DFT results

formula; symmetry; system; theory; remark; result; expt.
Co2Te3O8; C2/c; transition: Néel; HSE06 fit to orders, Monte Carlo; -; Néel temperature TN from a fit to HSE06 energies of magnetic orderings 30 K; -
NbV3O8; Cm; -; r2SCAN+U; -; elastic modulus c46 -8.4 GPa; -
4H-silver(I) iodide; -; freestanding sheet, 4-layer-thick film; r2SCAN+D3(BJ); -; cleavage energy Ecl 0.3 J m⁻²; -
rhombohedral tetraboron carbide; -; -; BLYP; of the electrons alone, at long wavelengths; "index of refraction 2.82; optical anisotropy Δn 0.301"; refractive index 3.231 (trigonal, at 589 nm)
AgScSe2; I41/amd; -; r²SCAN; -; enthalpy of formation -1.2 eV per atom; -
LiYI4; C2/m; -; r2SCAN+rVV10; -; "effective mass of electrons in the layer plane 0.69 mₑ; electron DOS mass mde 4.8 mₑ; 300 K effective density of conduction-band states NC 2.6e+20 cm^-3; ΔE to next CB 1.24 eV; hole mass 1.5 mₑ; hole effective mass parallel to the layers 3.3 mₑ"; -
K2NiO2; I4/mmm; (110) surface, 8.3 Å film; r²SCAN; -; γ_surf 0.2 J m⁻²; -
Ni4Zn; R-3m; -; r²SCAN; -; enthalpy of formation 0.0 eV per atom; -
cubic perovskite caesium calcium bromide; -; n-type conduction; r2SCAN+SOC; -; "Seebeck coefficient (1e+18 cm⁻³ doping, 900 K) -730 μV/K; Seebeck coefficient (1e+19 cm⁻³ doping, 900 K) -532 μV/K; Seebeck coefficient (1e+20 cm⁻³ doping, 900 K) -336 μV/K; Seebeck coefficient (1e+21 cm⁻³ doping, 900 K) -153 μV/K"; -
Sc5Ni4Ga; P4/mmm; -; r²SCAN; -; "ħω_p,a 5.5 eV; ωp (E ∥ c) 4.5 eV"; -
H5As3O10; P-1; (010) surface, ending in H over O and H; r2SCAN+rVV10; -; displacement of surface hydrogen atoms away from the middle of the slab -0.61 Å; -
Cu2GaBTe3Se; P1; -; PBEsol; -; incompressibility 69 GPa; -
K2TbErTe4; P2/m; -; r2SCAN+rVV10; -; enthalpy of formation -1.6 eV per atom; -
TaVO4; P21/c; -; r2SCAN+U; -; elastic modulus c46 -56.8 GPa; -
Ga5P3Se3; Pmm2; -; r²SCAN; -; "electron effective mass along the a axis 0.16 mₑ; electron effective mass along the c axis 0.25 mₑ; electron effective mass me* along the b direction 0.39 mₑ"; -
R-3m CuCrO2(1-102) on Cmcm BaZnOS(010); -; -; r2SCAN+rVV10; -; "work of separation 1.18 J m⁻²; shortest interfacial contact distance 2.48 Å; interface dipole Δ 0.000267 eV"; -
ScPS; P4/nmm; -; r²SCAN; -; "absorption cross section per unit volume of a small sphere in water from 400 to 700 nm 11 μm²/μm³; absorption cross section per unit volume of a small sphere in water from 700 to 1350 nm 8.7 μm²/μm³"; -
ZnBeGe2N4; I-4; -; r²SCAN; -; κL along the highest-κ direction at 300 K (r2SCAN, BTE) 57.75 W/(m K); -
Cm2Ta2O7Cl2; C2/m; -; r²SCAN; -; "energy above the convex hull 0.0 meV/atom; crystal binding energy relative to isolated atoms 6.74 eV per atom; volumetric mass density 9.09 g/cm³; total magnetization 0.00 μB per formula unit; formation enthalpy with spin-orbit coupling -3.189 eV per atom"; -
Y2PtAl6Si4; R-3m; -; r²SCAN; -; incompressibility 92 GPa; -
Tb4FeGa6Ge6; Im-3m; -; r²SCAN; -; "quadrupole asymmetry parameter for germanium 0.00; magnitude of the Ge quadrupole coupling constant 5.31 MHz; highest Ge NQR frequency 0.886 MHz"; -
Sc2Se; C2/m; -; r²SCAN; -; "unscreened Drude plasma frequency ħω_p 2.41 eV; lowest bare plasma energy over all polarisations 1.85 eV; energy of the lowest plasmon mode 10.22 eV; solar absorptance of an opaque sample 55 %; visible light transmittance of a 10 nm film 35 %; width of the hyperbolic region 0.00 eV"; -
PbSb2Te4; R-3m; at 300 K; r2SCAN+rVV10; -; "lattice thermal conductivity along the a axis within a single 100 nm grain 1.1 W/(m K); intragrain lattice thermal conductivity along b for a grain size of 100 nm 1.1 W/(m K); intragrain lattice thermal conductivity along c for a grain size of 100 nm 0.39 W/(m K)"; -
AgAl5Te8; P-42m; T/K = 600; r2SCAN+rVV10; -; "phonon thermal conductivity 1.3 W/(m K); isotopically pure lattice thermal conductivity 1.3 W/(m K); κ_lat (grain size 100 nm) 1.0 W/(m K); thermal diffusivity due to phonons 0.98 mm²/s; CV 1.31 MJ/(m³ K); heat-capacity-weighted relative anharmonic linewidth (% of phonon frequency) 2.8"; -
Cu/AlSb(001) stack; -; -; r²SCAN; -; γ_int 0.825 J m⁻²; -
V6MnFe5; Immm; -; r²SCAN; -; "(ρλ)_max (worst transport axis) 11.0 ×10⁻¹⁶ Ω m²; charge-current spin polarization Pj 56 %"; -
Pt8As; I4/mmm; -; r²SCAN; -; density of electronic states at εF 1.03 per eV per atom; -
YAlCO; R-3m; neutral Al-on-Y antisite defect (Al_Y) (next to 6 O), pure-element reservoirs, 32-atom supercell; r2SCAN+D3(BJ)-ATM; -; E_f 2.7 eV; -
LaV2Ge2; I4/mmm; -; r²SCAN; -; maximum integrated spin magnetization within an atomic sphere 1.47 Bohr magnetons; -
P-phase copper(I) tetrathiomolybdate; -; mobile holes (h⁺); HSE06+SOC; -; maximum S²σ/τ at 300 K for abs(S) ≥ 100 μV/K 16 ×10¹⁰ W/(m K² s); -
Ta3TeI3Br4; P3m1; -; DD-r2SCANH with spin-orbit coupling; -; calculated Eg 1.6 eV; -
SrLaBi2S6; P21/c; -; r2SCAN+rVV10; -; K 53.1 GPa; -